## Ta2MoTcNi2B4 (space group Pmm2)
a learned potential, harmonic, on a structure that the potential relaxed and DFT didn't results
edge ratio ν_high/ν_low of the lowest-lying vibrational band gap predicted by an ML potential (1 for a gapless spectrum): 1.42
vibrational zero-point energy calculated with a machine learning force field: 64.1 meV per atom
MLIP vibrational entropy S_vib at 298 K: 193 J/(mol K)

## RhPt (space group P4/nmm)
PBEsol+DMFT results
electronic specific heat coefficient Cel/T: 8.826 mJ/(mol K²)

## Cu4InSn (space group F-43m)
r2SCAN results
energy above the convex hull: 56 meV per atom
cohesive energy: 3.50 eV per atom
total DOS at the Fermi energy: 0.22 per eV per atom
bare linear specific-heat coefficient γb: 3.12 mJ/(mol K²)
theoretical density: 9.02 g/cm3
ΔEf with SOC: 0.036 eV per atom

## B2 ZrRu
PBEsol+DMFT results
electronic specific heat coefficient Cel/T: 1.318 mJ/(mol K²)

## RuN2 (space group Pnnm), (100) surface, 4.1 Å film
PBEsol+DMFT results
electronic specific heat coefficient Cel/T: 5.322 mJ/(mol K²)

## BaSrRuNbO6 (space group R-3m), (2,2) superlattice
PBEsol+DMFT results
electronic specific heat coefficient Cel/T: 42.26 mJ/(mol K²)

## NiAgIn4 (space group P4/mmm)
r2SCAN results
energy above the convex hull: 9 meV per atom
cohesive energy: 2.97 eV per atom
total DOS at the Fermi energy: 0.36 per eV per atom
bare linear specific-heat coefficient γb: 5.04 mJ/(mol K²)
theoretical density: 8.01 g/cm3

## BaSr2Au8Sn3 (space group C2/m)
r2SCAN results
energy above the convex hull: 19 meV per atom
cohesive energy: 3.65 eV per atom
total DOS at the Fermi energy: 0.37 per eV per atom
bare linear specific-heat coefficient γb: 12.3 mJ/(mol K²)
theoretical density: 11.11 g/cm3
ΔEf with SOC: -0.594 eV per atom